Simulation summary

ZrO2 (P42/nmc), interstitial Zn, in the growth that favours it most by r2SCAN with HSE06 band edges (remark: further charges may be stable) => E_form (EF at midgap) 2.01 eV
monoclinic Cd₂Si₂AsP₃ (C2, #5), Li incorporated on the Cd sublattice (Li_Cd), in the growth that favours it most by r2SCAN with HSE06 band edges => E_form (EF at midgap) 0.21 eV
monoclinic BaRh₂Si₉ (C2/c, #15), As incorporated on the Si sublattice (As_Si), site 4e at 0 0.75 0.25, in the growth that favours it most by r2SCAN with HSE06 band edges (remark: further charges may be stable) => E_form (EF at midgap) 0.94 eV
PtO2N2 (R-3m), S on O's site, in equilibrium with the phases into which the crystal would decompose by r2SCAN+rVV10 with HSE06 band edges => E_form (EF at midgap) 1.80 eV
rhombohedral Zn₃InGaO₆ (R3m, #160), interstitial H (Hᵢ), in the growth that favours it most by r2SCAN with HSE06 band edges => E_form (EF at midgap) 0.18 eV
ZrCuSiAs-type LaZnAsO (P4/nmm), Al on Zn's site, in the growth that favours it most by r2SCAN with HSE06 band edges => E_form (EF at midgap) 1.16 eV
orthorhombic CdBeS₂ (Pna2₁, #33), F incorporated on the S sublattice (F_S), site 4a at 0.05 0.6 0.66, in the growth that favours it most by r2SCAN with HSE06 band edges (remark: further charges may be stable) => E_form (EF at midgap) 1.55 eV
Cd2TeSe (I-42d), N on Se's site, in the growth that favours it most by r2SCAN+rVV10 with HSE06 band edges => E_form (EF at midgap) 2.79 eV